formula & symmetry & functional & remark & energy difference ΔE with respect to the P312 ordered configuration [meV atom⁻¹] \\
\hline
BaIrRhO6 & P-31c & r2SCAN-L & doubtful: it includes the strain energy of another functional's geometry & -0.290 \\
YZrSbO₆ & P3̄1c & DFT-LDA & doubtful: it includes the strain energy of another functional's geometry & -2.409 \\
LaPtSbO₆ & P3̄1c & revM06 & doubtful: it includes the strain energy of another functional's geometry & -0.095 \\